Computed values

## CuNbO₃ [P2₁/c]
GGA-PBEsol results
remark: doubtful: two programs disagree under PBEsol
k (589 nm): 1.515